Computed values

1. In4NPAs2 (R3m), -1% uniaxial strain along [1-100]: PBEsol lowest zone-centre optic mode frequency (negative when imaginary) 32.48 cm⁻¹
2. Sc5MgCo4 (P4/mmm): r2SCAN mean Bader atomic volume of scandium 11.9 Å3, mean Bader atomic volume of magnesium 22.5 Å3, mean Bader atomic volume of cobalt 22.6 Å3
3. Lu3C2 (P-3m1), on the lattice of Sc3C2: HSEsol+SOC theoretical band gap 0.00 eV
4. ordered ZrSe0.5S1.5 (Pmn2_1): r2SCAN + SOC (remark: The undoped crystal's own electrons and holes change the coefficient by 10 μV/K or more up to 10¹⁸ per cm³ at 900 K, and the second set's often at heavier doping and lower temperature too. Those values hang on the gap, and on giving electrons and holes the same relaxation time. r2SCAN usually makes a gap too narrow. HSE06 gives these bands a gap of 1.45 eV) intrinsic conductivity normalised by the relaxation time τ at 600 K 0.00048 ×10¹⁸ per Ω m s, intrinsic conductivity normalised by the relaxation time τ at 900 K 0.027 ×10¹⁸ per Ω m s
5. GeV2O4F2 (Pnma): r2SCAN+U elastic constant C44 78.2 GPa, elastic constant C55 74.4 GPa, elastic constant C66 70.5 GPa
6. Zn(IO3)2 (P2_1): r2SCAN (remark: signs depend on the cell's orientation) Pockels coefficient r41 0.20 pm/V, Pockels coefficient r52 -0.06 pm/V
7. V0.875Sn0.125O2 (Pmma), random alloy: r2SCAN+U (remark: The cell didn't keep the structure that is given, since the atoms of one kind of site moved 0.20 Å together, so its values are those of a distorted form) V/N 10.2 Å^3/atom
8. rhombohedral Al4C3: r2SCAN + SOC intrinsic conductivity normalised by the relaxation time τ at 900 K 0.00054 ×10¹⁸ per Ω m s
9. TiPt12In3 (P4/mmm): r2SCAN DOS at the Fermi level 0.68 per eV per atom
10. β-Ca3Al2N4, (101) slab: r2SCAN+rVV10 surface formation energy 1.34 J/m^2
11. Zn2WMoN4 (P-6m2): r2SCAN mh* (ab plane) 0.70 m_e, hole effective mass along the c axis 0.85 m_e
12. FrCeZnSe3 (Cmcm): r2SCAN+rVV10 convex hull distance ΔE_hull 0.0 meV/atom, ρ 5.69 g cm⁻³, formation energy with SOC -1.615 eV/atom